| Formula | Space group | Functional | Mean static permittivity | Mean polar phonon [meV] | Mean phonon [meV] |
|---|---|---|---|---|---|
| orthorhombic Mg2(BO3)F | No. 62 | r2SCAN | 7.1 | 79 | 61 |
| TeO3 | R-3c | r2SCAN | 12.3 | 70 | 53 |